First-principles data

| formula | symmetry | case | method | thermoelectric power of the undoped compound at 900 K, with relaxation time inversely proportional to the density of states [μV/K] |
|---|---|---|---|---|
| ZrOTe | P4/nmm | temperature: 900, bands: hse06 | Boltzmann transport with scattering in proportion to the density of states (r²SCAN's bands fitted to HSE06's, with spin-orbit coupling) | 557 |